Simulation summary

Within PET-MAD-S 1.6 (machine-learned potential), Al5Ga2P4Sb3 (space group R3m, No. 160) is found to have a cell volume (hexagonal axes, 42 atoms) of 1009 Å³. GaGeHf2 (space group P21/m, No. 11) was studied in r2SCAN, where its unit-cell volume equals 145.6 Å³ and its number of formula units Z equals 2. Ba6In5Zn (space group Cmmm, No. 65) was studied in r2SCAN, where its cell volume equals 914.4 Å³ and its number of atoms in the cell equals 24. Within r2SCAN, RuSe2 (space group Pa-3) is found to have a conventional cell volume of 212.5 Å³, a number of atoms in the cell of 12 and a volume per atom of 17.71 Å³. HfO4Ti (space group P-4m2, No. 115) was studied in SevenNet-l3i5 (machine-learned potential), where its volume of the unit cell (6 atoms) equals 64.03 Å³. Br2Cs2F4U (space group Immm, No. 71) was studied in r2SCAN+U, where its unit cell volume equals 538.0 Å³ and its number of atoms in the cell equals 18. HfInTiZn (space group P4mm, No. 99) was studied in r2SCAN-L, where its conventional cell volume equals 73.84 Å³ and its number of formula units Z equals 1. AlC2Nb3 (space group P63/mmc, No. 194) was studied in PBE, where its unit-cell volume (12 atoms) equals 162.1 Å³.